HgO3Zn2 in #166 by r²SCAN+D3(BJ)-ATM -> unit cell volume (hexagonal axes) 214.7 Å³, number of atoms in the cell 18
C26H34N4 in #2 by r²SCAN+rVV10 -> unit cell volume 502.4 Å³, number of formula units Z 1
L12 Ni3Pt in Pm-3m by MACE-MPA-0 (machine-learned potential) -> unit cell volume 48.85 Å³, number of atoms in the cell 4
CuFe2Mn2 in #123 by DFT-r2SCAN -> unit cell volume (20 atoms) 253.2 Å³
CGeNb2 MAX phase by rVV10 -> unit cell volume 118.2 Å³, number of atoms in the cell 8, volume per atom 14.78 Å³
B6Ba2BeO12 in #160 by DFT-r2SCAN -> unit cell volume (hexagonal axes) 661.5 Å³, number of formula units Z 3, volume per atom 10.50 Å³
LaLi2Pb in #225 by PET-OMat-S (machine-learned potential) -> unit cell volume (16 atoms) 362.8 Å³
RbNdSe4 in P4/nbm by r²SCAN+rVV10 -> unit cell volume 347.5 Å³, number of atoms in the cell 12
Ru2RhNi2Ga5 in R-3m by DFT-PBEsol -> unit cell volume (hexagonal axes, 30 atoms) 385.5 Å³
NbOCl2 in C2/m by r²SCAN+rVV10 -> unit cell volume (16 atoms) 320.0 Å³
ordered Ba0.5Sr0.5O in #166 by MACE-MPA-0 (machine-learned potential) -> unit cell volume (hexagonal axes, 12 atoms) 235.3 Å³
Al2HfO5 in #63 by HSEsol -> unit cell volume (32 atoms) 346.9 Å³
Pb3Sn in #115 by DFT-PBE -> unit cell volume (Z = 1) 168.6 Å³
rhombohedral Sb by PET-OMat-S (machine-learned potential) -> unit cell volume (hexagonal axes, 6 atoms) 192.1 Å³
Mn3Se8V in #166 by r²SCAN+rVV10 -> unit cell volume (hexagonal axes, Z = 3) 771.5 Å³
BaIrSi in #129 by optB86b-vdW -> unit cell volume (6 atoms) 161.4 Å³, volume per atom 26.90 Å³